Simulation summary

trigonal Ca$_3$Al$_3$NbSi$_2$O$_{14}$ (space group P321, #150) by r2SCAN meta-GGA => Fröhlich polaron constant α of conduction electrons 9.20, ⟨ħω_LO⟩ 60 meV
defect stannite ZnIn2Se4 (space group I-42m) by r2SCAN+rVV10 and r2SCAN => Fröhlich polaron constant α of conduction electrons 0.448, electron-polaron binding energy E$_b$ 11 meV, m*$_{pol}$ (electron) 0.15 m0, valence-band Fröhlich constant 0.912, hole-polaron binding energy E$_b$ 22 meV, polaronic hole mass 0.73 m0
triclinic BiHP$_4$O$_{12}$ (space group P$\bar{1}$, #2) by r2SCAN meta-GGA => Fröhlich polaron constant α of conduction electrons 5.40, electron-polaron binding energy E$_b$ 342 meV, valence-band Fröhlich constant 14.5, ⟨ħω_LO⟩ 58 meV
tetragonal Cu$_3$Ga$_3$SiSe$_8$ (space group P$\bar{4}$, #81) by r2SCAN meta-GGA => Fröhlich polaron constant α of conduction electrons 0.216, electron-polaron binding energy E$_b$ 6.6 meV, m*$_{pol}$ (electron) 0.15 m0, valence-band Fröhlich constant 0.537, hole-polaron binding energy E$_b$ 17 meV, polaronic hole mass 0.91 m0
monoclinic Au$_2$(Se$_2$O$_5$)(SeO$_3$)$_2$ (space group C2/c, #15) by r2SCAN meta-GGA => Fröhlich polaron constant α of conduction electrons 2.38, electron-polaron binding energy E$_b$ 115 meV, ⟨ħω_LO⟩ 47 meV
monoclinic Ca$_4$Al$_2$Si$_2$O$_{11}$ (space group C2, #5) by r2SCAN meta-GGA => Fröhlich polaron constant α of conduction electrons 2.58, electron-polaron binding energy E$_b$ 183 meV, m*$_{pol}$ (electron) 0.87 m0, ⟨ħω_LO⟩ 68 meV
Cd5Te4Se (space group P3m1) by r2SCAN+rVV10 and r2SCAN => Fröhlich polaron constant α of conduction electrons 0.353, electron-polaron binding energy E$_b$ 7.6 meV, m*$_{pol}$ (electron) 0.12 m0
orthorhombic La$_3$InS$_6$ (space group P2$_1$2$_1$2, #18) by r2SCAN meta-GGA => Fröhlich polaron constant α of conduction electrons 1.55, electron-polaron binding energy E$_b$ 53 meV, m*$_{pol}$ (electron) 0.89 m0, valence-band Fröhlich constant 2.16, hole-polaron binding energy E$_b$ 74 meV, polaronic hole mass 1.9 m0
tetragonal ordered Mg$_2$Ge$_{0.5}$Si$_{0.5}$ (space group P4/mmm, #123) by r2SCAN meta-GGA => Fröhlich polaron constant α of conduction electrons 0.252, electron-polaron binding energy E$_b$ 9.7 meV, m*$_{pol}$ (electron) 0.26 m0, valence-band Fröhlich constant 0.343, hole-polaron binding energy E$_b$ 13 meV
BaGa2Te2Se2 (space group Cccm) by r2SCAN+rVV10 and r2SCAN => Fröhlich polaron constant α of conduction electrons 0.919, electron-polaron binding energy E$_b$ 19 meV, m*$_{pol}$ (electron) 0.39 m0, valence-band Fröhlich constant 1.49, hole-polaron binding energy E$_b$ 30 meV, polaronic hole mass 0.96 m0
orthorhombic lanthanum niobate (LaNbO$_4$) (space group Cmc2$_1$, #36) by r2SCAN meta-GGA => Fröhlich polaron constant α of conduction electrons 4.14, electron-polaron binding energy E$_b$ 285 meV, ⟨ħω_LO⟩ 66 meV
trigonal Ba$_2$(BO$_3$)Br (space group P$\bar{3}$m1, #164) by r2SCAN meta-GGA => Fröhlich polaron constant α of conduction electrons 3.01, electron-polaron binding energy E$_b$ 120 meV, m*$_{pol}$ (electron) 0.98 m0, valence-band Fröhlich constant 6.68, ⟨ħω_LO⟩ 39 meV
triclinic Sr$_6$Bi$_2$O$_{11}$ (space group P1, #1) by r2SCAN meta-GGA => Fröhlich polaron constant α of conduction electrons 2.39, electron-polaron binding energy E$_b$ 126 meV, m*$_{pol}$ (electron) 0.98 m0, ⟨ħω_LO⟩ 51 meV
davanite (K$_2$TiSi$_6$O$_{15}$) by r2SCAN meta-GGA => Fröhlich polaron constant α of conduction electrons 16.3, valence-band Fröhlich constant 9.04, ⟨ħω_LO⟩ 65 meV
cubic Cd$_3$BeTe$_4$ (space group P$\bar{4}$3m, #215) by r2SCAN+rVV10 and r2SCAN => Fröhlich polaron constant α of conduction electrons 0.337, electron-polaron binding energy E$_b$ 7.7 meV, m*$_{pol}$ (electron) 0.14 m0, valence-band Fröhlich constant 0.879, hole-polaron binding energy E$_b$ 20 meV, polaronic hole mass 1.1 m0
rhombohedral silver nitrate (AgNO$_3$) (space group R3c, #161) by r2SCAN meta-GGA => Fröhlich polaron constant α of conduction electrons 6.00, valence-band Fröhlich constant 11.7, ⟨ħω_LO⟩ 25 meV
AgAlTeSe (space group Cc) by r2SCAN+rVV10 and r2SCAN => Fröhlich polaron constant α of conduction electrons 0.279, electron-polaron binding energy E$_b$ 8.7 meV, m*$_{pol}$ (electron) 0.15 m0, valence-band Fröhlich constant 0.502, hole-polaron binding energy E$_b$ 16 meV, polaronic hole mass 0.43 m0